Calculated properties

When CsGdS2 (P63/mmc) is calculated with r2SCAN+rVV10, the lattice vibrational free energy at 50 K is 27 meV atom⁻¹, the lattice vibrational free energy at 100 K is 22 meV atom⁻¹, the lattice vibrational free energy at 200 K is -1 meV atom⁻¹, the lattice vibrational free energy at 298 K is -35 meV atom⁻¹, the lattice vibrational free energy at 600 K is -182 meV atom⁻¹ and the lattice vibrational free energy at 1000 K is -437 meV atom⁻¹.
When MgSeO3·6H2O (R3) is calculated with r2SCAN+rVV10, the lattice vibrational free energy at 50 K is 197 meV atom⁻¹, the lattice vibrational free energy at 100 K is 195 meV atom⁻¹, the lattice vibrational free energy at 200 K is 189 meV atom⁻¹, the lattice vibrational free energy at 298 K is 178 meV atom⁻¹, the lattice vibrational free energy at 600 K is 121 meV atom⁻¹ and the lattice vibrational free energy at 1000 K is 5 meV atom⁻¹.
When HfAuAl (F-43m) is calculated with r2SCAN meta-GGA, the lattice vibrational free energy at 50 K is 31 meV atom⁻¹, the lattice vibrational free energy at 100 K is 28 meV atom⁻¹, the lattice vibrational free energy at 200 K is 9 meV atom⁻¹, the lattice vibrational free energy at 298 K is -21 meV atom⁻¹, the lattice vibrational free energy at 600 K is -155 meV atom⁻¹ and the lattice vibrational free energy at 1000 K is -392 meV atom⁻¹.
We ran r2SCAN meta-GGA on VAg2LiO4 (I-4) and found that its lattice vibrational free energy at 50 K is 59 meV atom⁻¹, its lattice vibrational free energy at 100 K is 55 meV atom⁻¹, its lattice vibrational free energy at 200 K is 39 meV atom⁻¹, its lattice vibrational free energy at 298 K is 15 meV atom⁻¹, its lattice vibrational free energy at 600 K is -96 meV atom⁻¹ and its lattice vibrational free energy at 1000 K is -298 meV atom⁻¹.
When CaBi2O4 (C2/m) is calculated with r2SCAN+rVV10, the lattice vibrational free energy at 50 K is 50 meV atom⁻¹, the lattice vibrational free energy at 100 K is 47 meV atom⁻¹, the lattice vibrational free energy at 200 K is 33 meV atom⁻¹, the lattice vibrational free energy at 298 K is 10 meV atom⁻¹, the lattice vibrational free energy at 600 K is -100 meV atom⁻¹ and the lattice vibrational free energy at 1000 K is -302 meV atom⁻¹.
We ran r2SCAN meta-GGA on ZrNi4Zn (F-43m) and found that its lattice vibrational free energy at 50 K is 34 meV atom⁻¹, its lattice vibrational free energy at 100 K is 31 meV atom⁻¹, its lattice vibrational free energy at 200 K is 15 meV atom⁻¹, its lattice vibrational free energy at 298 K is -12 meV atom⁻¹, its lattice vibrational free energy at 600 K is -138 meV atom⁻¹ and its lattice vibrational free energy at 1000 K is -364 meV atom⁻¹.
We ran r2SCAN meta-GGA on FeSi-type CoSi and found that its lattice vibrational free energy at 50 K is 54 meV atom⁻¹, its lattice vibrational free energy at 100 K is 53 meV atom⁻¹, its lattice vibrational free energy at 200 K is 45 meV atom⁻¹, its lattice vibrational free energy at 298 K is 29 meV atom⁻¹, its lattice vibrational free energy at 600 K is -61 meV atom⁻¹ and its lattice vibrational free energy at 1000 K is -238 meV atom⁻¹.
When SrAg2P4O12 (P4/nbm) is calculated with r2SCAN meta-GGA, the lattice vibrational free energy at 50 K is 88 meV atom⁻¹, the lattice vibrational free energy at 100 K is 85 meV atom⁻¹, the lattice vibrational free energy at 200 K is 75 meV atom⁻¹, the lattice vibrational free energy at 298 K is 57 meV atom⁻¹, the lattice vibrational free energy at 600 K is -28 meV atom⁻¹ and the lattice vibrational free energy at 1000 K is -192 meV atom⁻¹.
When MnHf(SO4)3 (R3c) is calculated with r2SCAN+U, the lattice vibrational free energy at 50 K is 93 meV atom⁻¹, the lattice vibrational free energy at 100 K is 91 meV atom⁻¹, the lattice vibrational free energy at 200 K is 80 meV atom⁻¹, the lattice vibrational free energy at 298 K is 63 meV atom⁻¹, the lattice vibrational free energy at 600 K is -19 meV atom⁻¹ and the lattice vibrational free energy at 1000 K is -179 meV atom⁻¹.
When V2BiLaO8 (I-4m2) is calculated with r2SCAN meta-GGA, the lattice vibrational free energy at 50 K is 65 meV atom⁻¹, the lattice vibrational free energy at 100 K is 63 meV atom⁻¹, the lattice vibrational free energy at 200 K is 50 meV atom⁻¹, the lattice vibrational free energy at 298 K is 30 meV atom⁻¹, the lattice vibrational free energy at 600 K is -68 meV atom⁻¹ and the lattice vibrational free energy at 1000 K is -254 meV atom⁻¹.
We ran r2SCAN meta-GGA on MgTiF6 (R-3) and found that its lattice vibrational free energy at 50 K is 59 meV atom⁻¹, its lattice vibrational free energy at 100 K is 57 meV atom⁻¹, its lattice vibrational free energy at 200 K is 46 meV atom⁻¹, its lattice vibrational free energy at 298 K is 28 meV atom⁻¹, its lattice vibrational free energy at 600 K is -67 meV atom⁻¹ and its lattice vibrational free energy at 1000 K is -249 meV atom⁻¹.
When CoTeO4 (P21/c) is calculated with r2SCAN+U, the lattice vibrational free energy at 50 K is 72 meV atom⁻¹, the lattice vibrational free energy at 100 K is 71 meV atom⁻¹, the lattice vibrational free energy at 200 K is 63 meV atom⁻¹, the lattice vibrational free energy at 298 K is 49 meV atom⁻¹, the lattice vibrational free energy at 600 K is -30 meV atom⁻¹ and the lattice vibrational free energy at 1000 K is -190 meV atom⁻¹.